a-Mg0.6Be0.4O–GaN interface
functional: r2SCAN with hybrid band edges
remark: a learned potential made the glass
valence-edge offset (barrier for holes): 1.75 eV

triclinic KFeH4P4O14 (No. 2)
functional: r2SCAN+U+rVV10 and HSE06
wavenumber of the most intense infrared band: 2672 cm-1
integrated molar absorption coefficient of the strongest IR band: 8514 km/mol
ΣI_IR: 32544 km/mol
ωLO,max: 3017 cm-1

inverse spinel zinc orthostannate (No. 74)
functional: the study of doping limits (r2SCAN, against HSE06's band edges)
E_CBM − E_pin for n-type doping: -0.63 eV
p-type Fermi-level pinning energy above the valence-band maximum: 1.30 eV

(001)-oriented monoclinic Ta6Nb5 surface (No. 12), 18.5 Å thick
functional: DFT (r2SCAN)
E_surf: 2.8 J m⁻²

Ga3AlP2Sb2 (P3m1), +2% uniaxial strain along [11-20]
functional: DFT (PBEsol)
wavenumber of the lowest-lying optical phonon at the Brillouin zone centre (negative if imaginary): 38.92 cm-1

DyMoC2 (Pnma)
functional: DFT (PBEsol)
shear modulus G: 115 GPa
Young modulus: 293 GPa

La4BiPdSe3 (R3m), (21-31) surface
functional: r2SCAN+rVV10
E_surf: 0.8 J m⁻²

Chevrel-phase TlMo6S8
functional: DFT (r2SCAN)
theoretical density: 5.86 g cm⁻³

hexagonal Ca3C3Te (No. 187)
functional: r2SCAN shifted to the HSE06 gap
theoretical absorption onset energy minus bandgap: 1.09 eV
direct optical absorption onset E_onset at 10 μm⁻¹: 2.61 eV
direct-transition absorption coefficient α(589 nm): 0.00 per μm
ideal solar conversion efficiency of a 0.5 micron thick PV cell without phonon-assisted absorption: 6.5 %

tetragonal Nb2RhIr9 (No. 123)
functional: hybrid DFT (HSE06)
theoretical energy band gap: 0.0 eV

half-Heusler HfIrBi (F-43m)
functional: r2SCAN with spin–orbit coupling
remark: The undoped crystal's own electrons and holes change the coefficient by 10 μV/K or more up to 10¹⁹ per cm³ at 300 K, up to 10²⁰ at 600 K and up to 10²⁰ at 900 K, and the second set's often at heavier doping and lower temperature too. Those values, of which some even have their sign reversed, hang on the gap, and on giving electrons and holes the same relaxation time. HSE06 gives these bands no gap
undoped electrical conductivity over relaxation time at 300 K: 0.78 ×10¹⁸ per Ω m s
undoped electrical conductivity over relaxation time at 600 K: 2.1 ×10¹⁸ per Ω m s
undoped electrical conductivity over relaxation time at 900 K: 3.8 ×10¹⁸ per Ω m s

cubic Zr6AlSnC2 (No. 225)
functional: DFT (r2SCAN)
average DOS within approximately ±0.2 eV of the Fermi level: 0.563 states/eV per atom

monoclinic TiPt2Se5Te (No. 8), under 3 GPa pressure
functional: r2SCAN+D3(BJ)
average DOS within approximately ±0.2 eV of the Fermi level: 0.147 states/eV per atom

(0001)-oriented trigonal CaAl2Ge2O8 surface (No. 147), top layer a half layer of Ca, then 3 O, from the bulk band edges
functional: hybrid DFT (HSE06)
surface electron affinity χ: 0.9 eV

tetragonal NaLi2AgI4 (No. 121)
functional: AK13
remark: doubtful
CBM effective mass: 2.47 m_e

MgAl2O4 (Cmcm), (001) surface, ending in O over Al and, on the other side, ending in MgO over O
functional: DFT (r2SCAN)
surface energy averaged over both terminations: 1.82 J m⁻²
position of filled surface states above the valence band edge: 1.18 eV
offset of the empty surface band minimum below the bulk CBM: 1.08 eV
mean tensile surface stress τ (in-plane average): -1.5 N/m
experimental value: MgAl2O4 (spinel, Fd-3m): mean surface energy = 1.8 J/m² (surface enthalpy, average over faces, derived indirectly, oxide melt solution calorimetry)

AsCl3 (R-3)
functional: rev-vdW-DF2
remark: without LO-TO splitting
highest Γ-point phonon frequency: 366 cm-1

monoclinic SrCrP2O7 (No. 14)
functional: r2SCAN+U
root mean square displacement (RMSD) of P along the crystallographic a axis at 298 K: 0.076 Å
root-mean-square displacement of phosphorus atoms along b at 298 K: 0.073 Å
298 K rms displacement ⟨u_c²⟩^(1/2) of phosphorus atoms: 0.071 Å
root mean square displacement (RMSD) of O along the crystallographic a axis at 298 K: 0.100 Å
root-mean-square displacement of oxygen atoms along b at 298 K: 0.095 Å
298 K rms displacement ⟨u_c²⟩^(1/2) of oxygen atoms: 0.093 Å

KTiCl4 (C2/c)
functional: r2SCAN+U+rVV10
K 3p PDOS per atom integrated over occupied states: 6.0
centre of gravity of the occupied K 3p states with respect to the top of the valence band: -13.00 eV
Ti 3d PDOS per atom integrated over occupied states: 2.4
centre of gravity of the occupied Ti 3d states with respect to the top of the valence band: -2.61 eV
Cl 3p PDOS per atom integrated over occupied states: 5.5
centre of gravity of the occupied Cl 3p states with respect to the top of the valence band: -3.10 eV

tetragonal FeCo4 (No. 87)
functional: r2SCAN+DMFT at 600 K with a fixed double counting, paramagnetic
DMFT gap in the paramagnetic phase: 0.0 eV
largest instantaneous local magnetic moment along one axis from DMFT: 2.58 μ_B
largest dynamically screened local magnetic moment along a single axis in the paramagnetic phase (DMFT): 2.23 μ_B

orthorhombic BaZn2Si2O7 (No. 63), Ba 3d core level, reference: barium, in space group 229
functional: DFT (r2SCAN)
binding energy EB (E_VBM = 0): 778.58 eV
BE shift: -1.92 eV
core-level shift excluding final-state screening: -4.33 eV
screening contribution to the core-level shift: 2.41 eV

monoclinic PaO(BO3) (No. 12)
functional: r2SCAN+rVV10
cell volume per atom: 14 A^3/atom

triclinic titanium sesquisulfate (No. 2)
functional: r2SCAN+U
stiffness coefficient c24: 5.2 GPa
stiffness coefficient c25: -6.6 GPa
stiffness coefficient c26: 0.1 GPa
stiffness coefficient c34: -5.0 GPa
stiffness coefficient c35: 4.0 GPa
stiffness coefficient c36: -2.2 GPa

tetragonal ordered AgI0.5Br0.5 (No. 122)
functional: r2SCAN+rVV10
CBM effective mass: 0.22 m_e